Task: estimate the Boltzmann equation in the hybrid HSE06 result for HfTe4 (space group P4/mcc).
Answer: share of the lattice thermal conductivity that is tunnelling between modes in HSE06 at 300 K 1.93 % and mean width of the phonons, as a share of their frequency, in HSE06 at 300 K 1.1 %